When Nb4MnRh5 (P4/mmm) is calculated with r2SCAN, the hull distance is 11 meV per atom, the cohesive energy (E_coh) is 6.06 eV/atom, the total DOS at the Fermi energy is 0.77 per eV per atom, the unrenormalized Sommerfeld coefficient γ_0 is 18.2 mJ/(mol K²) and the calculated density is 10.21 g/cc.
When CaCu2P2 (P4/nmm) is calculated with r2SCAN, the hull distance is 44 meV per atom, the cohesive energy (E_coh) is 3.96 eV/atom, the total DOS at the Fermi energy is 0.31 per eV per atom, the unrenormalized Sommerfeld coefficient γ_0 is 3.65 mJ/(mol K²) and the calculated density is 4.84 g/cc.
We ran r2SCAN on Y3Pd2Ge4 (C2/m) and found that its hull distance is 22 meV per atom, its cohesive energy (E_coh) is 4.94 eV/atom, its total DOS at the Fermi energy is 0.32 per eV per atom, its unrenormalized Sommerfeld coefficient γ_0 is 6.84 mJ/(mol K²) and its calculated density is 7.08 g/cc.
We ran r2SCAN on Sc4PtCu2Al (R-3m) and found that its hull distance is 25 meV per atom, its cohesive energy (E_coh) is 4.77 eV/atom, its total DOS at the Fermi energy is 0.71 per eV per atom, its unrenormalized Sommerfeld coefficient γ_0 is 13.36 mJ/(mol K²), its calculated density is 6.17 g/cc and its ΔE_f with SOC is -0.618 eV/atom.